{"formula": "Cu₂Sb deposited on AlGaN₂ (0001̄)", "xc": "DFT (r2SCAN)", "specific interfacial energy [J/m²]": 1.82}